1. Sc₆RhSe₂ [No. 189]: DFT (r2SCAN) width of hyperbolic range 0.00 eV, mean interband ε2 from 800 to 2500 nm 35